{"formula": "Br1 Fe1 O1", "sg": "Pmmn", "xc": "r²SCAN+U+rVV10 shifted to the HSE06 gap", "calculated onset above band gap [eV]": 0.56, "onset of direct absorption at 10 per μm [eV]": 3.05, "direct absorption at 589 nm [per μm]": 0.00, "efficiency of an ideal solar cell 0.5 μm thick by direct absorption [%]": 8.3}
{"formula": "Nb1 O1", "sg": "Pm-3m", "case": "phosphorus substitutional on oxygen (P_O), 4.17% P-doped", "xc": "HSE06 hybrid DFT", "density of states within about 0.4 eV of the Fermi level [states/eV per atom]": 0.249}
{"formula": "Ba1 Li2 Nb2 O7", "sg": "I4/mmm", "xc": "MACE-MPA-0 (machine-learned potential)", "volume [Å³ per atom]": 12.7}
{"formula": "B2 Mg1 O4", "sg": "C2/c", "case": "T = 600 K", "xc": "r2SCAN meta-GGA", "lattice thermal conductivity [W/(m K)]": 10, "isotopically pure lattice thermal conductivity [W/(m K)]": 11, "lattice thermal conductivity in 100 nm grains [W/(m K)]": 8.7, "lattice thermal diffusivity [mm²/s]": 2.4, "isochoric heat capacity [MJ/(m³ K)]": 4.31, "heat capacity weighted anharmonic linewidth percent of frequency": 2.2}